Calculated properties

Formula, Symmetry, System, Functional, Remark, HSE06 donor charge transition level below the conduction band minimum [eV], Ionisation energy of the defect's deepest level with respect to the nearer band edge (HSE06) [eV]
monoclinic YSc5N6, "C2/m, No. 12", Se_N, a hydrogen-like model (on r2SCAN's band mass), a hydrogen-like estimate, 0.00, 0.00